Calculated properties

Crystal & Symmetry & Theory & Unit cell volume [Å³] & Number of atoms in the cell & Volume per atom [Å³] \\
\hline
TiW2Au & No. 131 & r²SCAN & 128.6 & 8 & 16.08 \\